Computed values

According to r2SCAN meta-GGA, Ge1 Se2 Zn1 (P3m1, #156) has a powder d of 91.4 pm/V, a largest d with pump and harmonic polarised alike of 121 pm/V and a Miller ratio of 0.103 pm/V.
At the r2SCAN meta-GGA level, Al2 O1 Ti6 (Fm-3m, #225) shows a volume of 15 Å³ per atom.